First-principles data

r2SCAN run on Cr2MoO6 (space group P42/mnm) finished: cell volume (18 atoms) = 184.5 Å³
r²SCAN+U run on MnFeP2O8 (space group No. 26) finished: cell volume (Z = 2) = 273.8 Å³
PBE0 run on Zr3SiO8 (space group No. 121) finished: cell volume (24 atoms) = 255.4 Å³, volume per atom = 10.64 Å³
PBEsol run on Ir3PtGe2Si2 (space group No. 6) finished: cell volume = 119.6 Å³, number of atoms in the cell = 8
r2SCAN run on PrCaSi3 (space group No. 63) finished: cell volume (20 atoms) = 444.4 Å³
PBEsol run on Be3Fe2W (space group No. 191) finished: cell volume = 59.70 Å³, number of atoms in the cell = 6
optB88-vdW run on B32 InLi finished: cell volume (Z = 8) = 325.4 Å³
SevenNet-l3i5 (machine-learned potential) run on PbSO3 (space group No. 11) finished: cell volume = 155.7 Å³, number of atoms in the cell = 10, volume per atom = 15.57 Å³
r2SCAN run on BeSnSSe (space group P3m1) (remark: doubtful: it relaxed to a cell whose proportions differ from the given one's by over 8%) finished: cell volume = 106.5 Å³, number of atoms in the cell = 4
r²SCAN+rVV10 run on CuYTeS (space group No. 62) finished: cell volume = 386.4 Å³, number of formula units Z = 4, volume per atom = 24.15 Å³
vdW-DF run on WGe2 (space group I4/mmm) finished: cell volume (Z = 2) = 98.14 Å³, volume per atom = 16.36 Å³
PET-OMat-S (machine-learned potential) run on Fe6ZnSi (space group P-6m2) finished: cell volume (Z = 1) = 93.76 Å³